Calculated properties

Q: What does r²SCAN+rVV10 give for SbSeS<sub>5</sub> (P1, No. 1)?
A: The unit cell volume (14 atoms) is 396.2 Å³.

Task: estimate the r2SCAN meta-GGA result for Cd<sub>2</sub>Mn<sub>3</sub>SSe<sub>4</sub> (R3m, No. 160) (remark: not the ground state).
Answer: cell volume V (hexagonal axes, Z = 3) 787.6 Å³

Task: estimate the MACE-MPA-0+D3(BJ) (machine-learned potential) result for Na<sub>2</sub>TaNbO<sub>6</sub> (R3, No. 146).
Answer: conventional cell volume (hexagonal axes) 389.2 Å³ and number of formula units Z 3

Task: estimate the r2SCAN meta-GGA result for B<sub>3</sub>AlP<sub>4</sub> (Amm2, No. 38).
Answer: unit-cell volume (16 atoms) 221.7 Å³

Task: estimate the r²SCAN+rVV10 result for CsPt<sub>2</sub>Pb (P6<sub>3</sub>/mmc, No. 194).
Answer: cell volume 245.2 Å³ and number of formula units Z 2

Task: estimate the DFT (PBEsol) result for Rb<sub>4</sub>NCl (C2/m, No. 12).
Answer: volume of the conventional unit cell 547.8 Å³ and number of formula units Z 2

Task: estimate the Tersoff (force field) result for BC8 elemental silicon.
Answer: unit-cell volume 293.4 Å³ and number of atoms in the cell 16

Q: What does PW91 give for fcc elemental tin?
A: The cell volume V (4 atoms) is 112.5 Å³.

Q: What does r2SCAN meta-GGA give for Au<sub>2</sub>Al<sub>2</sub>Se<sub>3</sub>S (C2, No. 5)?
A: The volume of the conventional unit cell is 378.1 Å³ and the number of atoms in the cell is 16.

Q: What does DFT (PBEsol) give for ZrAu<sub>2</sub> (I4/mmm, No. 139)?
A: The volume of the unit cell is 110.1 Å³, the number of atoms in the cell is 6 and the volume per atom is 18.35 Å³.

Q: What does DFT (PBEsol) give for MoRh3Al2 (P4/mmm)?
A: The unit-cell volume (6 atoms) is 80.96 Å³.

Q: What does PET-MAD-S 1.6+D3(BJ) (machine-learned potential) give for aluminium monosulfide (AlS) (C2/m, No. 12)?
A: The volume of the conventional unit cell (8 atoms) is 176.4 Å³.